{"formula": "lithium hexafluorostannate", "sg": "P-31m", "xc": "SevenNet-0 (machine-learned potential)", "volume per atom [A^3/atom]": 11.4}
{"formula": "BaSc2F8", "sg": "C2/m", "xc": "DFT (r2SCAN)", "Sc NQCC (absolute value) [MHz]": 6.81, "Sc NQR frequency ν_NQR (highest line) [MHz]": 1.42}
{"formula": "AgGa2Se4", "sg": "P-42m", "xc": "r2SCAN+rVV10", "centroid of the occupied Se 4p PDOS (E_F = 0) [eV]": -2.71}
{"formula": "In9Ga2Sn", "sg": "P4/mmm", "xc": "DFT (r2SCAN)", "In 5s PDOS at E_F (states/eV/In atom)": 0.14, "In 5p PDOS at E_F (states/eV/In atom)": 0.26, "Ga 4s PDOS at E_F (states/eV/Ga atom)": 0.12, "Ga 4p PDOS at E_F (states/eV/Ga atom)": 0.32, "Sn 5s PDOS at E_F (states/eV/Sn atom)": 0.096, "Sn 5p PDOS at E_F (states/eV/Sn atom)": 0.42}
{"formula": "K2CeCl8", "sg": "C2/m", "xc": "r2SCAN + spin-orbit coupling", "spin splitting ΔE_VB [meV]": 0.00, "VB spin-splitting coefficient α [eV Å]": 0.00, "conduction-band spin splitting [meV]": 0.00, "conduction band spin splitting parameter α_c [eV Å]": 0.00}
{"formula": "strontium orthogermanate", "sg": "Pna21", "case": "hydrogen at an interstitial site", "xc": "DD-RSH-CAM", "(−/+) charge transition level above the VBM [eV]": 5.47, "(−/+) charge transition level below the CBM [eV]": 1.92}
{"formula": "Fe4AlGe", "sg": "C2/m", "xc": "DFT (r2SCAN)", "remark": "metallic, and in good metals electrons carry most of the heat", "bulk-to-shear modulus ratio": 2.14, "P-wave velocity V_P [km s⁻¹]": 5.84, "sound velocity v_T (shear mode) [km s⁻¹]": 3.14, "v_m [km s⁻¹]": 3.50, "Debye temperature [K]": 450, "κ_ph,min [W/(m·K)]": 1.3}
{"formula": "Fr3NbTeS3", "sg": "R3m", "xc": "r2SCAN+rVV10", "density of states effective mass for electrons [m_e]": 2.0, "N_C (300 K) [cm^-3]": 7.2e+19, "energy of the next conduction band above the lowest one [eV]": 0.00, "hole mass [m_e]": 14, "valence-band density-of-states effective mass [m_e]": 16, "hole effective density of states (Nv) at 300 K [cm^-3]": 1.6e+21}
{"formula": "CaLaCo", "sg": "Cmcm", "xc": "DFT (r2SCAN)", "density of electronic states at ε_F [per eV per atom]": 0.73}
{"formula": "SrNiN", "sg": "Cmcm", "xc": "DFT (r2SCAN)", "shear elastic modulus [GPa]": 32, "Young's modulus E [GPa]": 82}
{"formula": "cubic manganese hexafluorozirconate", "case": "(001) in-plane biaxial strain of +1%", "xc": "PBE0", "lowest q = 0 optical phonon frequency ν_opt (minus sign if imaginary) [cm^-1]": 44.68}
{"formula": "Rb2MgGeTe4", "sg": "I-42m", "case": "+0.8% biaxial strain in the (100) plane", "xc": "DFT (r2SCAN)", "remark": "doubtful", "mean electronic dielectric constant ε_∞": 5.630, "directionally averaged long-wavelength refractive index": 2.373}
{"formula": "LiBaPu2Br8", "sg": "P2/m", "xc": "r2SCAN+rVV10", "formation energy per atom [eV atom⁻¹]": -1.98}
{"formula": "51R-SiC", "sg": "R3m", "case": "(01-12) surface, ending in half a plane of Si2C2 over Si2C2 and Si3C3, from the bulk band edges", "xc": "DFT (r2SCAN)", "surface ionization potential [eV]": 5.81, "expt.": "SiC (phase not stated): surface ionisation energy 6.46 eV (p-type; sum of electron affinity and band gap)"}
{"formula": "tellurobismuthite (dibismuth tritelluride)", "case": "interstitial tellurium (Te_i) diffusion, path: the easiest", "xc": "r2SCAN+rVV10 on a learned potential's paths", "barrier height for migration [eV]": 0.78}
{"formula": "Er4Ni2InGe4", "sg": "C2/m", "xc": "DFT (r2SCAN)", "interband part of Im ε(ω) at a photon energy of 0.5 eV": 36, "interband part of Im ε(ω) at a photon energy of 0.75 eV": 23, "interband part of Im ε(ω) at a photon energy of 1 eV": 24, "interband part of Im ε(ω) at a photon energy of 1.25 eV": 25, "interband part of Im ε(ω) at a photon energy of 1.5 eV": 22, "interband part of Im ε(ω) at a photon energy of 2 eV": 21}
{"formula": "Ac2NI2Cl", "sg": "Ibam", "xc": "r2SCAN+rVV10", "energy above the ground-state hull [meV per atom]": 0.0, "crystal binding energy relative to isolated atoms [eV atom⁻¹]": 4.94, "density [g/cm3]": 6.90, "SOC-corrected formation energy [eV atom⁻¹]": -2.144}
{"formula": "FrAgCl3", "sg": "Pm-3m", "xc": "r2SCAN+rVV10", "volume per atom [A^3/atom]": 27.1}
{"formula": "UNH", "sg": "R-3m", "xc": "DFT (r2SCAN)", "Drude plasma frequency [eV]": 1.25, "rms band velocity at the Fermi level [×10⁵ m/s]": 1.38, "ρ·λ [×10⁻¹⁶ Ω m²]": 44.9, "lowest Drude plasma frequency [eV]": 1.17, "maximum plasma frequency [eV]": 1.41, "ρλ product along the best axis [×10⁻¹⁶ Ω m²]": 35.0}
{"formula": "Mo4Al", "sg": "I4/m", "xc": "DFT (r2SCAN)", "magnetic moment per atom [Bohr magnetons per atom]": 0.00}
{"formula": "beta-MnO2", "sg": "P42/mnm", "case": "(110) surface", "xc": "r2SCAN+U", "E_vac − E_F [eV]": 7.56, "expt.": "MnO2 (β, P42/mnm): work function 5.38 eV (pyrolytic, high vacuum after heat treatment)"}
{"formula": "LaCmO2Br2", "sg": "P4mm", "xc": "hybrid DFT (HSE06)", "computed band gap E_g [eV]": 5.32}
{"formula": "FeSn2F11", "sg": "Ibam", "xc": "r2SCAN+U", "V_zz(Fe) [×10²¹ V/m²]": 8.18, "Fe quadrupolar asymmetry parameter η_Q": 0.53, "V_zz(Sn) [×10²¹ V/m²]": 4.28, "Sn quadrupolar asymmetry parameter η_Q": 0.10}
{"formula": "cesium calcium tribromide", "sg": "I4/mcm", "xc": "r2SCAN + spin-orbit coupling", "r2SCAN-calculated gap including spin-orbit effects [eV]": 5.30}